DFT results

Compound & Symmetry & System & Functional & Remark & Result \\
\hline
Y2VO5 & P212121 & - & r²SCAN+U & - & elastic modulus c$_{44}$ 47.0 GPa; elastic modulus c$_{55}$ 96.2 GPa; elastic modulus c$_{66}$ 76.1 GPa \\
Be$_7$C$_2$N$_2$ & #227 & - & r2SCAN & - & D$_{calc}$ 2.58 g/cc; formation energy with respect to competing phases 82 meV per atom; atomization energy per atom 5.29 eV atom⁻¹ \\
C$_6$O$_2$F$_4$ & #14 & - & r²SCAN+rVV10 & - & m$_e$*[010] 0.89 mₑ; electron effective mass along a direction 12° from [001] 30 mₑ \\
ScInSnCl$_6$ & #149 & - & r²SCAN+rVV10 & - & conduction-band density-of-states effective mass 12 mₑ; effective DOS N$_c$ (T = 300 K) 1e+21 cm^-3; energy of the next conduction band above the lowest one 0.00 eV; hole effective mass m$_p$* 1.6 mₑ; density of states effective mass of holes 1.8 mₑ; effective density of states at the valence band edge at 300 K 6.2e+19 cm^-3 \\
Tl3SbS3 & R3m & - & r²SCAN+rVV10 & - & constant-volume specific heat capacity at 298 K 0.202 kJ/(kg K) \\
La$_2$Ti$_2$O$_5$S$_2$ & #139 & - & r2SCAN & - & magnitude of C$_Q$(Ti) 11.6 MHz; Ti NQR frequency ν$_{NQR}$ (highest line) 2.49 MHz; principal EFG component V$_{zz}$ at the S site 2.55 ×10²¹ V/m²; asymmetry parameter η of the S EFG tensor 0.00; magnitude of C$_Q$(S) 4.28 MHz; S NQR frequency ν$_{NQR}$ (highest line) 2.14 MHz \\
Rb$_2$Li$_2$SnO$_4$ & #12 & - & HSE06 & - & calculated band gap 4.29 eV \\
CaYIn$_2$ & #123 & - & r2SCAN & - & N_3d(E$_F$) of Ca in states/(eV·Ca atom) 0.31; N_4d(E$_F$) of Y in states/(eV·Y atom) 0.76; N_5s(E$_F$) of In in states/(eV·In atom) 0.058; N_5p(E$_F$) of In in states/(eV·In atom) 0.35 \\
CaAl$_2$Se$_4$ & #66 & - & r2SCAN & - & ε$_∞$ (r2SCAN) 5.38 \\
La$_2$Pd$_2$In & #71 & - & r2SCAN & - & L* value 76; CIELAB red-green coordinate a* 1; CIE 1976 b* coordinate 11; C* 11 \\
RuGe & #62 & on the lattice of NiGe & r²SCAN+rVV10 & - & electronic DOS in a window of about ±0.4 eV centered on the Fermi energy 0.748 states/eV per atom \\
VO$_2$(A) & #130 & at 600 K & r²SCAN+U & - & κ$_L$,a 3.7 W/mK; LTC along the b-axis 3.7 W/mK; κ$_{lat}$ (c axis) 5.7 W/mK \\
Ba3OSSe & P21/m & - & r²SCAN+rVV10 shifted to the HSE06 gap & - & long-wavelength refractive index 2.03; ε$_{inf}$ 4.14; refractive index at a wavelength of 589 nm 2.14; birefringence in the long-wavelength limit 0.048; birefringence at 589 nm 0.083; absorption threshold for vertical transitions at α = 1 μm⁻¹ 2.93 eV \\
NaEuP$_2$S$_6$ & #2 & - & r2SCAN & - & Bader partial charge averaged over Na sites 0.89 e; Bader partial charge averaged over Eu sites 1.79 e; Bader partial charge averaged over P sites 1.40 e; Bader partial charge averaged over S sites -0.91 e \\
Bi$_8$S$_3$ & #166 & - & r²SCAN+rVV10 & - & interband imaginary permittivity ε″ at 3 eV 26; interband imaginary permittivity ε″ at 5 eV 5.9 \\
C$_{15}$H$_{11}$F$_3$N$_2$O$_2$Pd & #9 & - & r²SCAN+rVV10 & - & conduction-band density-of-states effective mass 4.1 mₑ; effective DOS N$_c$ (T = 300 K) 2.1e+20 cm^-3; energy of the next conduction band above the lowest one 0.00 eV; hole effective mass m$_p$* 4.1 mₑ; density of states effective mass of holes 7.8 mₑ; effective density of states at the valence band edge at 300 K 5.4e+20 cm^-3 \\
TaO2I & Cmcm & - & r²SCAN+rVV10 & - & calculated minimum direct band gap 1.25 eV; calculated E$_g$ (with SOC) 0.95 eV \\
ScRhCuAu & #47 & - & r2SCAN & - & interband imaginary permittivity ε″ at 0.5 eV 6.1; interband imaginary permittivity ε″ at 0.75 eV 12; interband imaginary permittivity ε″ at 1 eV 21; interband imaginary permittivity ε″ at 1.25 eV 35; interband imaginary permittivity ε″ at 1.5 eV 47; interband imaginary permittivity ε″ at 2 eV 39 \\
Cu3AsS4 & Pmn21 & - & r2SCAN & - & elastic modulus c$_{44}$ 31.3 GPa; elastic modulus c$_{55}$ 31.5 GPa; elastic modulus c$_{66}$ 34.6 GPa \\
Br2ClU & Cmcm & - & r²SCAN+rVV10 & - & local magnetic moment on U 2.68 Bohr magnetons \\
SrCaTi$_2$Ge$_2$O$_{10}$ & #4 & - & r2SCAN & - & maximum longitudinal piezoelectric modulus e 0.60 C/m2; magnitude of the piezoelectric charge constant under hydrostatic pressure 0.6 pC/N; max. coupling kt² 0.8 %; highest transverse thin-film piezoelectric coefficient e$_{31}$,f 1.82 C/m2 \\
MgIn$_3$Bi$_2$ & #141 & - & r²SCAN+rVV10 & - & principal EFG component V$_{zz}$ at the Mg site -0.18 ×10²¹ V/m²; asymmetry parameter η of the Mg EFG tensor 0.00; magnitude of C$_Q$(Mg) 0.850 MHz; Mg NQR frequency ν$_{NQR}$ (highest line) 0.255 MHz; principal EFG component V$_{zz}$ at the Bi site 23.8 ×10²¹ V/m²; asymmetry parameter η of the Bi EFG tensor 0.86 \\
Sc4RuPt2 & R-3m & - & r2SCAN & - & density of states at the Fermi energy 0.50 per eV per atom \\
PbTi on a-Al$_2$O$_3$ & - & - & r2SCAN & a learned potential made the glass; this method failed a lab check: effective work function on HfO₂ & effective work function (EWF) 4.10 eV \\